PbSnTe2 in R-3m | r2SCAN with spin–orbit coupling (remark: The undoped crystal's own electrons and holes change the coefficient by 10 μV/K or more up to 10¹⁸ per cm³ at 300 K, up to 10¹⁹ at 600 K and up to 10²⁰ at 900 K, and the second set's often at heavier doping and lower temperature too. Those values hang on the gap, and on giving electrons and holes the same relaxation time. r2SCAN usually makes a gap too narrow. HSE06 gives these bands a gap of 0.06 eV) | intrinsic Seebeck coefficient along the a axis at room temperature: 14 uV/K | intrinsic Seebeck coefficient along the a axis at 600 K: 32 uV/K | intrinsic Seebeck coefficient along the a axis at 900 K: 35 uV/K | intrinsic Seebeck coefficient along the c axis at room temperature: 14 uV/K | intrinsic Seebeck coefficient along the c axis at 600 K: 38 uV/K | intrinsic Seebeck coefficient along the c axis at 900 K: 42 uV/K
K2CdPb in Cmcm, no. 63 | HSE06 with spin–orbit coupling | undoped Seebeck coefficient at room temperature: -17 uV/K | undoped Seebeck coefficient at 600 K: -83 uV/K | undoped Seebeck coefficient at 900 K: -103 uV/K
MoAl5 in P6322 | HSE06 with spin–orbit coupling | intrinsic Seebeck coefficient along the a axis at 600 K: 8 uV/K | intrinsic Seebeck coefficient along the a axis at 900 K: 10 uV/K | intrinsic Seebeck coefficient along the c axis at room temperature: -1 uV/K | intrinsic Seebeck coefficient along the c axis at 600 K: -3 uV/K
PrRhC2 in Amm2, no. 38 | r2SCAN with spin–orbit coupling (remark: The undoped crystal's own electrons and holes change the coefficient by 10 μV/K or more up to 10²¹ per cm³ at 300 K, up to 10²¹ at 600 K and up to 10²¹ at 900 K, and the second set's often at heavier doping and lower temperature too. Those values, of which some even have their sign reversed, hang on the overlap, and on giving electrons and holes the same relaxation time. r2SCAN can close a real gap) | intrinsic Seebeck coefficient along the a axis at room temperature: -21 uV/K | intrinsic Seebeck coefficient along the a axis at 600 K: -40 uV/K | intrinsic Seebeck coefficient along the a axis at 900 K: -57 uV/K | S_b (undoped, 300 K): -8 uV/K | S_b (undoped, 600 K): -17 uV/K | S_b (undoped, 900 K): -23 uV/K
Ca2Sb2S5 in P2_1/c, no. 14 | r2SCAN with spin–orbit coupling | Seebeck coefficient along the maximum-conductivity direction at zero doping and T = 900 K: -820 uV/K | undoped Seebeck coefficient along the second-best conducting direction at 900 K: 847 uV/K
MgSnAsP in Cc, no. 9 | r2SCAN with spin–orbit coupling | Seebeck coefficient along the maximum-conductivity direction at zero doping and T = 900 K: -310 uV/K | undoped Seebeck coefficient along the second-best conducting direction at 900 K: -468 uV/K | intrinsic Seebeck coefficient along the least conductive principal axis at 900 K: -530 uV/K
SnSe5 in C2/m, no. 12 | HSE06 with spin–orbit coupling | undoped Seebeck coefficient at 600 K: -211 uV/K | undoped Seebeck coefficient at 900 K: -190 uV/K
Na2PdSe2 in Cmc2_1, no. 36 | HSE06 with spin–orbit coupling | undoped Seebeck coefficient at 900 K: -401 uV/K
Ag2SiS3 in Cmc21 | r2SCAN with spin–orbit coupling | intrinsic Seebeck coefficient along the a axis at 900 K: -120 uV/K | S_b (undoped, 900 K): -772 uV/K | intrinsic Seebeck coefficient along the c axis at 900 K: -824 uV/K
Cu2InAlTe4 in I-4, no. 82 | HSE06 with spin–orbit coupling | intrinsic Seebeck coefficient along the a axis at 900 K: -262 uV/K | intrinsic Seebeck coefficient along the c axis at 900 K: -6 uV/K
Ge2S3 in Pnma, no. 62 | HSE06 with spin–orbit coupling | intrinsic Seebeck coefficient along the a axis at 600 K: 454 uV/K | intrinsic Seebeck coefficient along the a axis at 900 K: 302 uV/K | S_b (undoped, 600 K): -545 uV/K | S_b (undoped, 900 K): -371 uV/K | intrinsic Seebeck coefficient along the c axis at 600 K: -202 uV/K | intrinsic Seebeck coefficient along the c axis at 900 K: -206 uV/K
BaAgBiTe3 in P2_1/m, no. 11 | r2SCAN with spin–orbit coupling (remark: The undoped crystal's own electrons and holes change the coefficient by 10 μV/K or more up to 10¹⁸ per cm³ at 300 K, up to 10¹⁹ at 600 K and up to 10²⁰ at 900 K, and the second set's often at heavier doping and lower temperature too. Those values, of which some even have their sign reversed, hang on the gap, and on giving electrons and holes the same relaxation time. r2SCAN usually makes a gap too narrow. HSE06 gives these bands a gap of 0.54 eV) | intrinsic Seebeck coefficient along the least conductive principal axis at room temperature: -176 uV/K
Ti3SnO7 in P2_1/m, no. 11 | r2SCAN with spin–orbit coupling | Seebeck coefficient along the maximum-conductivity direction at zero doping and T = 900 K: 128 uV/K | intrinsic Seebeck coefficient along the least conductive principal axis at 900 K: -427 uV/K
RbCu3S2 in C2/m | r2SCAN with spin–orbit coupling (remark: The undoped crystal's own electrons and holes change the coefficient by 10 μV/K or more up to 10¹⁹ per cm³ at 900 K, and the second set's often at heavier doping and lower temperature too. Those values hang on the gap, and on giving electrons and holes the same relaxation time. r2SCAN usually makes a gap too narrow. HSE06 gives these bands a gap of 1.54 eV) | undoped Seebeck coefficient at 600 K: -307 uV/K | undoped Seebeck coefficient at 900 K: -215 uV/K
zirconium disulfide in R-3m, no. 166 | HSE06 with spin–orbit coupling | intrinsic Seebeck coefficient along the a axis at 900 K: -496 uV/K | intrinsic Seebeck coefficient along the c axis at 900 K: 238 uV/K
Cu2Al2TeSe3 in C2, no. 5 | r2SCAN with spin–orbit coupling | Seebeck coefficient along the maximum-conductivity direction at zero doping and T = 900 K: -518 uV/K | undoped Seebeck coefficient along the second-best conducting direction at 900 K: -565 uV/K | intrinsic Seebeck coefficient along the least conductive principal axis at 900 K: -587 uV/K